Calculated properties

Crystal, Symmetry, System, Functional, Remark, Result
Ba2PtZn, R3m, -, r2SCAN+rVV10, -, G-modulus 7.3 GPa; modulus of elasticity in tension 19.7 GPa; Poisson coefficient 0.34; density 6.06 g/cm³; K 18.8 GPa; universal anisotropic index 3.9
TiO2 (titanium(IV) oxide), "Pnma, no. 62", holes, HSE06 with spin–orbit coupling, -, "S (600 K, doping 1e+18 cm⁻³) 810 uV/K; S (600 K, doping 1e+19 cm⁻³) 612 uV/K; S (600 K, doping 1e+20 cm⁻³) 414 uV/K; S (600 K, doping 1e+21 cm⁻³) 221 uV/K"
PdFe3O, "Pm-3m, no. 221", on the lattice of Fe3PdN, HSE12, -, calculated E_g 0.00 eV
InLiSb4, "F222, no. 22", -, r2SCAN+rVV10, -, formation energy -0.19 eV atom⁻¹
cubic yttrium sesquioxide, "Ia-3, no. 206", "calcium atom occupying an yttrium lattice site, site 8a at 0 0 0", r2SCAN with HSE06 band edges, further charges may be stable, 300 K emission peak width (FWHM) for capture of a CBM electron by the 0 charge state 0.62 eV
La3Ba5Sb6, "P21, no. 4", -, r2SCAN+rVV10, -, bulk elastic modulus 39 GPa
ordered Ba0.75Sr0.25O, "Amm2, no. 38", -, DFT-HSE06, -, calculated E_g 3.02 eV
MgCa2O3, "Immm, no. 71", "(001)-oriented surface, 19.5 Å film", DFT-PBEsol, -, calculated E_g^dir 2.234 eV